formula & symmetry & theory & result \\
\hline
Pt5ScP & #123 & rMS-RPBEl & volume of the conventional unit cell 107.6 Å³; number of atoms in the cell 7; volume per atom 15.38 Å³ \\
Ge7Sn & #156 & GFN1-xTB (tight binding) & cell volume (8 atoms) 201.8 Å³ \\
PdPtCl8 & #44 & DFT-PBE & unit cell volume (20 atoms) 481.1 Å³ \\
Pd3O4 & #223 & DFT-r2SCAN & cell volume V (Z = 2) 172.3 Å³; volume per atom 12.31 Å³ \\
ZrS2 & #29 & DFT-PBEsol & unit cell volume (Z = 4) 233.4 Å³ \\
V12Ga3Sn & Pmmm & DFT-r2SCAN & unit-cell volume (16 atoms) 226.7 Å³ \\
NaTl2CrF6 & Fm-3m & DFT-r2SCAN & volume of the unit cell (40 atoms) 596.0 Å³ \\
ZnBaO2 & #152 & DFT-r2SCAN & volume of the unit cell 201.5 Å³; number of formula units Z 3 \\
Ti2CS MAX phase & - & rev-vdW-DF2 & unit cell volume (8 atoms) 98.72 Å³ \\
TaSi & #65 & PW91 & unit-cell volume 63.81 Å³; number of formula units Z 2; volume per atom 15.95 Å³ \\
Al2Pd3Hf & #164 & DFT-r2SCAN & unit-cell volume 187.6 Å³; number of atoms in the cell 12 \\
Ga4Al2As5Sb & Pm & DFT-PBEsol & unit cell volume (Z = 1) 284.6 Å³ \\
Ga3PAsSb & P3m1 & DFT-PBEsol & cell volume V 142.3 Å³; number of formula units Z 1; volume per atom 23.71 Å³ \\
Al2NiCo & #123 & DFT-r2SCAN & unit cell volume 46.28 Å³; number of atoms in the cell 4 \\
ReNb & #221 & DFT-r2SCAN & unit cell volume 32.46 Å³; number of atoms in the cell 2 \\
Zn2Pt3Pd3 & #47 & DFT-r2SCAN & cell volume V 117.1 Å³; number of atoms in the cell 8 \\